[r2SCAN+rVV10] NaInI4 [P2/c]: unit cell volume (12 atoms) = 452.6 Å³, volume per atom = 37.72 Å³
[optB86b-vdW] CsRbNa4Cu2S4 [Cmmm]: unit cell volume = 655.0 Å³, number of formula units Z = 2
[B3LYP] mohite (Cu2SnS3) [Cc]: unit cell volume (Z = 4) = 516.2 Å³, volume per atom = 21.51 Å³
[PBEsol] Co2NiGaN [P4/mmm]: unit cell volume (Z = 1) = 50.95 Å³
[PBEsol] FeRhAu [P4/nmm]: unit cell volume = 84.49 Å³, number of formula units Z = 2
[r2SCAN] Y2CS [R-3m]: unit cell volume (hexagonal axes) = 228.6 Å³, number of atoms in the cell = 12
[PET-MAD-S 1.6 (machine-learned potential)] CaTiO3 [Amm2]: unit cell volume = 115.9 Å³, number of atoms in the cell = 10
[SevenNet-l3i5 (machine-learned potential)] CuPt-ordered Ga2PAs [R3m]: unit cell volume (hexagonal axes) = 265.6 Å³, number of atoms in the cell = 12, volume per atom = 22.13 Å³
[LDA] NaCl-type SrS: unit cell volume (8 atoms) = 207.8 Å³, volume per atom = 25.98 Å³
[r2SCAN] TlBeCl4 [P-3]: unit cell volume (Z = 2) = 292.0 Å³
[OFR2] Nb6PdPt [Pm-3]: unit cell volume = 135.8 Å³, number of formula units Z = 1, volume per atom = 16.98 Å³
[r2SCAN+rVV10] RbMnThS3 [Cmcm]: unit cell volume = 634.8 Å³, number of atoms in the cell = 24, volume per atom = 26.45 Å³
[LDA] Zr2C [R-3m]: unit cell volume (hexagonal axes, Z = 3) = 148.3 Å³
[r2SCAN] Ni4Be2Si [I4/mmm]: unit cell volume = 133.7 Å³, number of atoms in the cell = 14
[PBE] LaTaP2Cl2 [R-3m]: unit cell volume (hexagonal axes) = 418.7 Å³, number of formula units Z = 3
[r2SCAN] NaLiZnB2O5 [P-1]: unit cell volume = 224.8 Å³, number of formula units Z = 2
[PET-OMat-S (machine-learned potential)] SnGeSe2 [Cm]: unit cell volume = 209.2 Å³, number of formula units Z = 2
[PBEsol] Ni2In3 [P-3m1]: unit cell volume = 86.69 Å³, number of formula units Z = 1, volume per atom = 17.34 Å³
[MACE-MPA-0 (machine-learned potential)] Ta2Ir5RuAl4 [I4/mmm]: unit cell volume (24 atoms) = 347.3 Å³
[HSE06] VMo [P4/nmm]: unit cell volume = 56.53 Å³, number of atoms in the cell = 4
[r2SCAN] Mn2Pd5In [P4/mmm]: unit cell volume (Z = 1) = 123.0 Å³
[HSE06] CoPt2Ni9 [P-3m1]: unit cell volume (Z = 1) = 147.1 Å³
[PBE] LuTiSi [P4/nmm]: unit cell volume (Z = 2) = 117.2 Å³
[r2SCAN+rVV10] rock-salt LaAs: unit cell volume (8 atoms) = 235.9 Å³
[HSE06] LaBO3 [Pnma]: unit cell volume = 247.4 Å³, number of atoms in the cell = 20
[mBEEF] RbSeO4 [P-1]: unit cell volume (Z = 2) = 229.0 Å³
[r2SCAN] TlSc(SO4)2 [C2/m]: unit cell volume (24 atoms) = 374.9 Å³
[HSE06] BaMgBiBr [R-3m]: unit cell volume (hexagonal axes) = 872.6 Å³, number of formula units Z = 6
[MACE-MPA-0 (machine-learned potential)] Ir8CoRu [P4/m]: unit cell volume = 140.9 Å³, number of atoms in the cell = 10
[r2SCAN] Ga4Sb3P [P-43m]: unit cell volume (8 atoms) = 211.7 Å³
[r2SCAN] Ca2Mg2Cu3Zn12 [R-3m]: unit cell volume (hexagonal axes) = 900.6 Å³, number of atoms in the cell = 57, volume per atom = 15.80 Å³
[rSCAN] Ca3TeC3 [P-6m2]: unit cell volume = 143.2 Å³, number of atoms in the cell = 7, volume per atom = 20.46 Å³